Computed values

| Compound | Space group | Case | Method | Remark | Result | observed |
|---|---|---|---|---|---|---|
| GePt$_4$Sc$_2$Si | Amm2, no. 38 | - | r²SCAN | - | mean atomic volume 16.2 Å³ per atom | - |
| LaGa$_2$(10$\bar{1}$2)/PbSe(100) junction | - | - | r2SCAN+rVV10 | - | minimum atom–atom distance between film and substrate 2.77 Å | - |
| O$_6$Sr$_2$TaTl | P2$_1$/c, no. 14 | - | r²SCAN | - | electron effective mass m* 0.47 mₑ | - |
| Cs$_2$Cu$_2$HfTe$_4$ | C222, no. 21 | - | r2SCAN+rVV10 | - | number of 5p electrons per cesium atom in filled states 6.0; mean energy of the filled cesium 5p states measured from the valence band edge -8.87 eV; number of 3d electrons per copper atom in filled states 9.8; mean energy of the filled copper 3d states measured from the valence band edge -1.94 eV; number of 5d electrons per hafnium atom in filled states 3.0; number of 5s electrons per tellurium atom in filled states 1.8 | - |
| zeta-Cu$_{10}$Sn$_3$(10$\bar{1}$1) | P6$_3$/m, no. 176 | outermost layer Sn, subsurface Cu | r²SCAN | - | work function φ 4.57 eV | - |
| Br$_{12}$ClLa$_7$ | R$\bar{3}$, no. 148 | - | HSE06 | - | calculated minimum direct band gap 0.26 eV; calculated band gap in the presence of spin-orbit coupling 0.26 eV; calculated spin-orbit-corrected direct band-gap energy 0.26 eV | - |
| Ni$_4$Pt | I4/m, no. 87 | - | SevenNet-0 (machine-learned potential) | - | lowest zone-center optical phonon frequency (negative if imaginary) 129.3 cm⁻¹ | - |
| NbMoB2 | Pmc21 | - | r²SCAN | - | reflectivity (450 nm) 49 %; reflectivity (550 nm) 51 %; reflectivity (633 nm) 51 %; reflectivity (650 nm) 51 % | - |
| Ba$_3$Bi$_3$Pt$_2$ | Cmcm, no. 63 | - | r2SCAN+rVV10 | - | Bader partial charge averaged over Ba sites 1.22 e; Bader partial charge averaged over Pt sites -1.16 e; Bader partial charge averaged over Bi sites -0.45 e | - |
| HfTaTi3Ir | R3m | - | HSE06 | - | mean atomic volume 17.3 Å³ per atom | - |
| cubic O$_3$Sc$_2$ | - | - | r2SCANh | of the electrons alone, at long wavelengths | real part of the refractive index 2.01; linear birefringence 0.000 | refractive index 1.88 (at 550 nm) |
| Sn4S3O3 | Cm | - | rVV10 | - | G$_{Hill}$ 12.62 GPa; polycrystalline Young's modulus (Hill) 33.20 GPa; maximum zone-centre phonon frequency ω$_{max}$ of the modelled cell 510.9 cm⁻¹; Poisson's ratio (Voigt–Reuss–Hill average) 0.315 | - |
| Ca3Mg4In4 | Immm | - | r²SCAN | - | RMS Fermi speed 0.53 ×10⁶ m/s; electron–phonon coupling-weighted log-average phonon energy ħω_log 9.9 meV; λ-weighted rms phonon frequency √⟨ω²⟩ 14 meV; Eliashberg function moment 2∫ω α²F(ω) dω 88 meV²; phonon energy at 50% of the integrated e-ph coupling strength λ 9.2 meV; phonon cutoff energy 33 meV | - |
| C$_7$H$_{12}$Cl$_6$N$_6$O$_6$ | C2, no. 5 | at p = 3 GPa | r2SCAN+D3(BJ) | without LO-TO splitting | highest optical phonon frequency at Γ 3748 cm⁻¹ | - |
| AlGeSe | R$\bar{3}$m, no. 166 | at T = 300 K | r2SCAN+rVV10 | - | size of cubic forces relative to harmonic forces in per cent for classical thermal motion 16; 100 × τ$_{4ph}$⁻¹/τ$_{total}$⁻¹ for heat-carrying modes 8; wave-like tunneling share of κ$_L$ in percent 0.00 | - |
| BaAg4Ge | Cmcm | - | r²SCAN | - | Bader partial charge averaged over Ba sites 1.33 e; Bader partial charge averaged over Ag sites -0.23 e; Bader partial charge averaged over Ge sites -0.41 e | - |